* C23H11F5Te2S2 [P-1]: HSE06+D3(BJ) electron effective mass 3.00 m0
* magnesium metasilicate [R32, no. 155]: mBJ electron effective mass 0.44 m0